Calculated properties

r2SCAN+U+rVV10 predicts that FeSeBr7 (Pc, no. 7) has a net magnetic moment of 0.00 μB/formula unit.
HSE06 predicts that TiVO4 (Pma2, no. 28) (remark: the magnetic order is undecided) has a net magnetic moment of 1.00 μB/formula unit.